Simulation summary

δ-Al3Ni2 (space group P-3m1) | PBE | conventional cell volume 69.42 Å³ | number of atoms in the cell 5 | volume per atom 13.88 Å³
tetragonal Ga2MgSc2 (space group P4/mbm) | MACE-MPA-0 (machine-learned potential) | volume of the conventional unit cell 201.4 Å³ | number of atoms in the cell 10
Ba2Ca2SiGeS8 (space group Pm) | MACE-MPA-0 (machine-learned potential) | unit-cell volume (14 atoms) 362.5 Å³
hexagonal Ba3CrN3 (space group P63/m) | r²SCAN | volume of the unit cell 328.7 Å³ | number of atoms in the cell 14 | volume per atom 23.48 Å³
rhombohedral NbTa2W4 (space group R-3m) | PBEsol | cell volume (hexagonal axes) 343.6 Å³ | number of atoms in the cell 21 | volume per atom 16.36 Å³
rhombohedral InF3 (indium(III) fluoride) (space group R-3c) | optB86b-vdW | volume of the conventional unit cell (hexagonal axes) 345.6 Å³ | number of formula units Z 6
tetragonal Co2Fe5MnNi2 (space group P4/mmm) | PBEsol | volume of the conventional unit cell (Z = 1) 109.4 Å³
Na2U2HfS6 (space group C2/m) | r²SCAN | volume of the conventional unit cell 540.8 Å³ | number of atoms in the cell 22 | volume per atom 24.58 Å³
Cu2Al2Te3S (space group C2) | r²SCAN+rVV10 | unit-cell volume 392.6 Å³ | number of formula units Z 2 | volume per atom 24.54 Å³
rhombohedral Fe2GaPd4Sb (space group R-3m) | r²SCAN | unit cell volume (hexagonal axes) 363.8 Å³ | number of formula units Z 3
cubic AuCuSr2 (space group Fm-3m) | PBEsol | cell volume V 415.1 Å³ | number of formula units Z 4
orthorhombic HfO8TiZr2 (space group C222) | MACE-MPA-0 (machine-learned potential) | cell volume 336.4 Å³ | number of atoms in the cell 24
Ti9Ru15Ge8 (space group F-43m) | r²SCAN | cell volume (128 atoms) 1777 Å³
monoclinic AgCoO6Se2 (space group P21/c) | r²SCAN+U | unit cell volume (Z = 2) 251.4 Å³ | volume per atom 12.57 Å³
orthorhombic Co2Mo2Si3Ti (space group Cmcm) | PBEsol | unit cell volume 411.6 Å³ | number of atoms in the cell 32
cubic LaO6PRa2 (space group Fm-3m) | r²SCAN | cell volume 575.7 Å³ | number of atoms in the cell 40
A15 AuZr3 | PBE | conventional cell volume 168.5 Å³ | number of atoms in the cell 8 | volume per atom 21.06 Å³
tetragonal IrMgSc2 (space group P4/mmm) | LDA | volume of the unit cell (Z = 1) 77.45 Å³
Ta5Ga3 (space group I4/mcm) | r²SCAN | volume of the unit cell 532.2 Å³ | number of atoms in the cell 32 | volume per atom 16.63 Å³
monoclinic Au4Co4Hf7Ti (space group Cm) | SevenNet-0 (machine-learned potential) | unit cell volume 575.0 Å³ | number of formula units Z 2
monoclinic GeSi2Y6Zn3 (space group C2/m) | r²SCAN+D3(BJ) | unit cell volume 518.9 Å³ | number of formula units Z 2 | volume per atom 21.62 Å³
hexagonal cadmium(II) sulfide | LDA | unit-cell volume 95.37 Å³ | number of atoms in the cell 4
YRh2Sn (space group I4/mmm) | MACE-MPA-0 (machine-learned potential) (remark: doubtful: it relaxed to a cell whose proportions differ from the given one's by over 8%) | volume of the conventional unit cell 148.2 Å³ | number of atoms in the cell 8
orthorhombic LaPt2Sn2Ta (space group Pmn21) | r²SCAN | unit cell volume 280.9 Å³ | number of formula units Z 2